Calculated properties

At the r²SCAN level, an O self-interstitial (O_i) in BaNdCo2O5 in Pmmm, no. 47 (remark: 4f moments left out) shows an interstitial oxygen binding energy of 2.25 eV, a volume change on inserting one O atom of 5.1 Å^3, a net spin moment change of the simulation cell after inserting one oxygen atom of -1.53 μB and an absolute value of the volume change upon addition of a single oxygen atom of 5.08 Å^3.